crystal, space group, theory, remark, result
hexagonal Sc4SbN3, #194, r2SCAN, -, heat of formation -1.8 eV atom⁻¹
monoclinic CaDy14ZrSe6S18, #5, r2SCAN, 4f moments left out, net spin moment 0.0 μB/atom